1. Ga6PdCe [P4/mmm, tetragonal]: PBE magnetic moment 0.60 μB per formula unit
2. Zn2SiS2 [Pmn2_1, orthorhombic]: r2SCAN magnetic moment 0.00 μB per formula unit